First-principles data

With r2SCAN+rVV10, we obtain for Ag3PSe4 (Pmn21) a mean atomic volume of 23.8 A^3/atom.

Calculations on Sc4InS2 (Cmcm) with DFT-r2SCAN yield a C44 of 38.4 GPa, a C55 of 54.8 GPa and a C66 of 81.8 GPa.

With DFT-r2SCAN, we obtain for LaFeCoB2 (I-4m2) a Co–B nearest-neighbor distance of 1.97 Å, a Fe–B nearest-neighbor distance of 1.97 Å and a La–Fe nearest-neighbor distance of 3.10 Å.

With DFT-r2SCAN, we obtain for NbCrCo (Imma) a magnetic moment of 0.00 μB/atom.